Simulation summary

hexagonal Ba<sub>2</sub>NiSi<sub>3</sub> (space group P-62m, No. 189) / r2SCAN / atomic volume 24.4 Å³/atom
YNi2Ga3 (space group P6/mmm) / r2SCAN / interband part of Im ε(ω) at a photon energy of 0.5 eV 79 / interband part of Im ε(ω) at a photon energy of 0.75 eV 26 / interband part of Im ε(ω) at a photon energy of 1 eV 13 / interband part of Im ε(ω) at a photon energy of 1.25 eV 9.5 / interband part of Im ε(ω) at a photon energy of 1.5 eV 9.6 / interband part of Im ε(ω) at a photon energy of 2 eV 18